Computed values

| formula | space group | method | remark | result |
|---|---|---|---|---|
| β-iron tetraphosphide | - | r2SCAN with spin–orbit coupling | The undoped crystal's own electrons and holes change the coefficient by 10 μV/K or more up to 10¹⁸ per cm³ at 900 K, and the second set's often at heavier doping and lower temperature too. Those values hang on the gap, and on giving electrons and holes the same relaxation time. r2SCAN usually makes a gap too narrow | S (undoped, highest-σ direction, 600 K) 564 μV/K; S (undoped, highest-σ direction, 900 K) 350 μV/K; intrinsic thermopower along the second most conductive direction at 600 K -608 μV/K; intrinsic thermopower along the second most conductive direction at 900 K -492 μV/K; intrinsic thermopower along the third most conductive direction at 600 K -668 μV/K; intrinsic thermopower along the third most conductive direction at 900 K -489 μV/K |
| Cu2ZnSiSe4 | I-4 | r2SCAN with spin–orbit coupling | The undoped crystal's own electrons and holes change the coefficient by 10 μV/K or more up to 10¹⁸ per cm³ at 900 K, and the second set's often at heavier doping and lower temperature too. Those values hang on the gap, and on giving electrons and holes the same relaxation time. r2SCAN usually makes a gap too narrow. HSE06 gives these bands a gap of 1.87 eV | intrinsic S at 600 K -663 μV/K; intrinsic S at 900 K -442 μV/K |
| CuHg2AlTe4 | Pmn21 | r2SCAN with spin–orbit coupling | The undoped crystal's own electrons and holes change the coefficient by 10 μV/K or more up to 10¹⁸ per cm³ at 600 K and up to 10¹⁹ at 900 K, and the second set's often at heavier doping and lower temperature too. Those values, of which some even have their sign reversed, hang on the gap, and on giving electrons and holes the same relaxation time. r2SCAN usually makes a gap too narrow. HSE06 gives these bands a gap of 0.80 eV | Seebeck tensor component Scc at 600 K without doping -291 μV/K; Seebeck tensor component Scc at 900 K without doping -199 μV/K |
| BiAlS3 | P21/c | r2SCAN with spin–orbit coupling | - | intrinsic S at 900 K 293 μV/K |
| Ir2ZnB2 | I4/mmm | r2SCAN with spin–orbit coupling | The undoped crystal's own electrons and holes change the coefficient by 10 μV/K or more up to 10²¹ per cm³ at 300 K, up to 10²¹ at 600 K and up to 10²¹ at 900 K, and the second set's often at heavier doping and lower temperature too. Those values hang on the overlap, and on giving electrons and holes the same relaxation time. r2SCAN can close a real gap. HSE06 gives these bands no gap | Sa (undoped, 300 K) 11 μV/K; Sa (undoped, 600 K) 14 μV/K; Sa (undoped, 900 K) 15 μV/K; Seebeck tensor component Scc at 300 K without doping -35 μV/K; Seebeck tensor component Scc at 600 K without doping -82 μV/K; Seebeck tensor component Scc at 900 K without doping -119 μV/K |
| LaInS3 | Pnma | HSE06 with spin–orbit coupling | - | intrinsic S at 900 K -376 μV/K |
| CaCuScSe3 | P21/m | HSE06 with spin–orbit coupling | - | intrinsic S at 600 K -228 μV/K; intrinsic S at 900 K -182 μV/K |
| MgCaBaTe3 | Cmcm | HSE06 with spin–orbit coupling | - | Sa (undoped, 900 K) -644 μV/K; intrinsic Seebeck coefficient along the b axis at 900 K -494 μV/K; Seebeck tensor component Scc at 900 K without doping 86 μV/K |